DFT results

Y4MgAg5 [P4/mmm, no. 123]
functional: r²SCAN
interband imaginary permittivity ε″ at 0.5 eV: 79
interband imaginary permittivity ε″ at 0.75 eV: 41
interband imaginary permittivity ε″ at 1 eV: 22
interband imaginary permittivity ε″ at 1.25 eV: 15
interband imaginary permittivity ε″ at 1.5 eV: 11
interband imaginary permittivity ε″ at 2 eV: 9.6

ScPd3Sn2 [Cmmm]
functional: r²SCAN
calculated electronic band gap E_g with SOC included: 0.00 eV

BaSc2Si3O10 [P21/m, no. 11], zirconium on the scandium site (Zr(Sc))
functional: r²SCAN with HSE06 band edges
(+/0) level relative to the valence band maximum: 5.43 eV
(+/0) level's depth below the conduction band minimum: 1.40 eV
(0/-) level relative to the valence band maximum: 6.18 eV
(0/-) level's depth below the conduction band minimum: 0.65 eV

YScZnGa [F-43m, no. 216]
functional: r²SCAN
remark: metallic, and in good metals electrons carry most of the heat
K/μ: 1.63
speed of sound (longitudinal): 5.05 km/s
transverse speed of sound: 2.94 km/s
mean sound speed: 3.26 km/s
θ_Debye: 354 K
minimum lattice thermal conductivity: 0.81 W/mK